DFT results

With r2SCAN meta-GGA, we obtain for HfTiMoNi [F-43m] a partial DOS of Hf 5d states at EF per eV and Hf atom of 0.28, a partial DOS of Ti 3d states at EF per eV and Ti atom of 0.46, a partial DOS of Mo 4d states at EF per eV and Mo atom of 0.28 and a partial DOS of Ni 3d states at EF per eV and Ni atom of 0.57.
Calculations on BiSb7 [Pm] with r2SCAN+rVV10 yield a partial DOS of Bi 6s states at EF per eV and Bi atom of 0.012, a partial DOS of Bi 6p states at EF per eV and Bi atom of 0.067, a partial DOS of Sb 5s states at EF per eV and Sb atom of 0.011 and a partial DOS of Sb 5p states at EF per eV and Sb atom of 0.047.
Calculations on Rh5AgGa4 [P4/mmm] with r2SCAN meta-GGA yield a partial DOS of Rh 4d states at EF per eV and Rh atom of 0.41, a partial DOS of Ag 4d states at EF per eV and Ag atom of 0.099, a partial DOS of Ga 4s states at EF per eV and Ga atom of 0.012 and a partial DOS of Ga 4p states at EF per eV and Ga atom of 0.084.
With r2SCAN meta-GGA, we obtain for VPd6Hg [P4/mmm] a partial DOS of V 3d states at EF per eV and V atom of 0.84, a partial DOS of Pd 4d states at EF per eV and Pd atom of 0.59 and a partial DOS of Hg 5d states at EF per eV and Hg atom of 0.025.